DFT results

With DFT (LDA), we obtain for monoclinic silicon phosphide (#12) a unit cell volume (Z = 12) of 458.0 Å³.